Calculated properties

| Crystal | Space group | Case | Method | Remark | Surface energy per unit area [J/m2] |
|---|---|---|---|---|---|
| Ba3AuI5 | P-6m2, hexagonal | (11-20) face | r2SCAN+rVV10 | - | 0.38 |
| MnTe | F-43m | (111) surface | r2SCAN+rVV10 | may be polar | 0.58 |
| MnAl2 | Fddd | (010) surface, 7.9 Å film | DFT-LDA | doubtful: it includes the strain energy of another functional's geometry | 2.53 |
| Ga2TeS2 | Cc, monoclinic | (31-1) face | r2SCAN+rVV10 | - | 0.43 |
| Cs3Hf3Ge3SbO16 | R3m, rhombohedral | (11-20) face | r2SCAN meta-GGA | perhaps lowered by a distortion | 1.09 |
| HgBe3Te4 | P63mc, hexagonal | (10-10) face | r2SCAN+rVV10 | - | 0.39 |
| ScInTe3 | R3m, rhombohedral | (11-20) face | r2SCAN meta-GGA | - | 0.45 |
| Tl2Cu2SnTe4 | Ibam, orthorhombic | (100) face | r2SCAN+rVV10 | - | 0.33 |
| D022-TiGa3 | I4/mmm | (101) surface | r2SCAN meta-GGA | - | 1.39 |
| SrIr2Sb2 | P4/nmm | (101) surface | r2SCAN meta-GGA | - | 0.79 |
| Ca2UO5 | P21/c | (20-1) surface | r2SCAN meta-GGA | - | 0.83 |
| TiNb4Mo3 | Im-3m, cubic | (110) face | r2SCAN meta-GGA | - | 2.50 |